{"formula": "monoclinic ordered Cd₀.₂Mg₀.₄Zn₀.₄O", "sg": "C2", "xc": "Hartree-Fock", "remark": "doubtful: it includes the strain energy of another functional's geometry", "excess enthalpy over a mechanical mixture of I4̄ CdZn₄O₅ and I4̄ CdMg₄O₅ [meV/atom]": -4.101}
{"formula": "monoclinic BiS₂", "sg": "C2/m", "xc": "r2SCAN+SOC", "remark": "The undoped crystal's own electrons and holes change the coefficient by 10 μV/K or more up to 10¹⁸ per cm³ at 900 K, and the second set's often at heavier doping and lower temperature too. Those values hang on the gap, and on giving electrons and holes the same relaxation time. r2SCAN usually makes a gap too narrow. HSE06 gives these bands a gap of 1.47 eV", "Seebeck coefficient α (undoped, direction of maximum σ, T = 600 K) [uV/K]": -346, "Seebeck coefficient α (undoped, direction of maximum σ, T = 900 K) [uV/K]": -246, "thermoelectric power of the undoped crystal along its second-best conducting axis at 600 K [uV/K]": -154, "thermoelectric power of the undoped crystal along its second-best conducting axis at 900 K [uV/K]": -16, "S (undoped, third-best conducting axis, 600 K) [uV/K]": -500, "S (undoped, third-best conducting axis, 900 K) [uV/K]": -363}
{"formula": "rhombohedral LiWO₃", "sg": "R3c", "xc": "r²SCAN", "heat of formation [eV/atom]": -2.3}
{"formula": "(111)-oriented orthorhombic VRh surface", "sg": "Cmmm", "xc": "r²SCAN", "surface energy σ [J m⁻²]": 2.8}
{"formula": "orthorhombic La₂GaGe", "sg": "Amm2", "xc": "r²SCAN", "reflectance at 450 nm [%]": 50, "reflectance at 550 nm [%]": 48, "reflectance at 633 nm [%]": 48, "reflectance at 650 nm [%]": 48}
{"formula": "Sr6Mg2In", "sg": "Fmmm", "xc": "r²SCAN", "average Bader charge of Sr [e]": 0.96, "average Bader charge of Mg [e]": -1.74, "average Bader charge of In [e]": -2.30}
{"formula": "Sn4HfS4Se6", "sg": "P3m1", "case": "on the lattice of Sn4GeS4Se6", "xc": "r2SCAN+D3(BJ)", "lowest zone-centre optic mode frequency (negative when imaginary) [cm^-1]": 13.56}
{"formula": "TmOCl", "sg": "R-3m", "xc": "r2SCAN+rVV10 shifted to the HSE06 gap", "refractive index perpendicular to the c axis at 589 nm": 1.88, "refractive index along the c axis at 589 nm": 1.86}
{"formula": "InSbS3", "sg": "P21/m", "case": "(001) surface", "xc": "r2SCAN+rVV10", "surface IP [eV]": 6.1}
{"formula": "tetragonal AgAuGa₂Se₄", "sg": "I4̄", "xc": "HSE06", "calculated E_gap [eV]": 0.8}
{"formula": "tetragonal ScNi₂Si₃", "sg": "I4/mmm", "xc": "r²SCAN", "percent expansion of the a axis for 1% volume expansion": 0.40, "relative change in cell parameter c (%) for a relative volume change of 1%": 0.19}
{"formula": "pyrochlore Y₂Ru₂O₇", "xc": "r²SCAN", "first-neighbor distance r(Ru–O) [Å]": 2.00, "first-neighbor distance r(Y–O) [Å]": 2.20}
{"formula": "monoclinic Ca₂Ag₂In", "sg": "C2/c", "xc": "r²SCAN", "visible light transmittance of a 10 nm film [%]": 36, "width of the hyperbolic region [eV]": 0.00, "mean imaginary part of the interband dielectric function from 800 to 2500 nm": 41}
{"formula": "monoclinic Cu₃OF₅", "sg": "P2₁", "xc": "r²SCAN", "volume [Å3/atom]": 11}
{"formula": "rhombohedral BiSbAs₂", "sg": "R3m", "case": "substitutional Ge on the Sb site, 1 of 7 replaced", "xc": "HISS", "density of states within about 0.4 eV of the Fermi energy [states/eV per atom]": 0.114}
{"formula": "monoclinic K₂Na₃P₃O₁₀", "sg": "C2/c", "xc": "r²SCAN", "potassium phonon band centre [cm^-1]": 130, "sodium phonon band centre [cm^-1]": 179, "phosphorus phonon band centre [cm^-1]": 634, "oxygen phonon band centre [cm^-1]": 497}
{"formula": "Ta(110) [Im3̄m]/SrGa₄O₇(110) [C2/c] interface, coincidence cell 2", "xc": "r2SCAN+rVV10 with HSE06 band edges", "remark": "this method failed a lab check: a barrier's change between two metals on one substrate", "barrier height Φ_Bn [eV]": 0.173, "barrier height Φ_Bp [eV]": 4.20}
{"formula": "PbBiO(PO4)", "sg": "P-1", "xc": "r²SCAN", "electron effective mass [m_0]": 0.73}
{"formula": "Ti12Zn3Ga", "sg": "P4/mmm", "xc": "r²SCAN", "V_zz at the Ga nucleus [×10²¹ V/m²]": -0.54, "η_Q(Ga)": 0.00, "size of the Ga NMR quadrupolar coupling C_Q [MHz]": 2.25, "highest NQR transition frequency for Ga [MHz]": 1.12}
{"formula": "monoclinic TiV₂O₆", "sg": "Cm", "xc": "r2SCAN+U", "mass density [g/cm^3]": 4.15, "energy relative to the most stable decomposition products [meV/atom]": 91}
{"formula": "Sr4SeS3", "sg": "P4/mmm", "xc": "r2SCAN+rVV10", "electron DOS mass m_de [m_0]": 0.93, "conduction-band effective DOS at 300 K [cm⁻³]": 2.3e+19, "gap to the next-higher conduction band [eV]": 0.00, "hole eff. mass [m_0]": 0.85, "valence band DOS mass [m_0]": 1.6, "effective DOS N_v (T = 300 K) [cm⁻³]": 5.1e+19}
{"formula": "trigonal LiMgAlH₆", "sg": "P321", "xc": "Boltzmann equation in r2SCAN+rVV10", "ratio of coherence conductivity κ_c to total lattice thermal conductivity κ_L at 300 K (BTE with the r2SCAN functional) [%]": 3.21, "ratio of maximum to minimum directional lattice thermal conductivity at 300 K from the Boltzmann transport equation with the r2SCAN functional": 1.20, "κ_lat along the lowest-conductivity axis (T = 300 K, BTE, r²SCAN) [W/(m K)]": 10.40, "mean ratio of phonon line width to phonon frequency at 300 K (DFT-BTE, r2SCAN) [%]": 1.36, "isotropically averaged lattice contribution to the thermal conductivity at 300 K (vdW-corrected r2SCAN) [W/(m K)]": 11.08}
{"formula": "film of HfSiO₄(100) [I4₁/amd] on MoSe₂(0001) [P6₃/mmc]", "xc": "r2SCAN+rVV10 with HSE06 band edges", "VBM of HfSiO₄ relative to MoSe₂ [eV]": -3.66, "CBM of HfSiO₄ relative to MoSe₂ [eV]": 2.23}
{"formula": "orthorhombic Zr₂TiPd₃", "sg": "Cmmm", "xc": "r²SCAN", "width of the hyperbolic region [eV]": 0.00, "mean imaginary part of the interband dielectric function from 800 to 2500 nm": 47}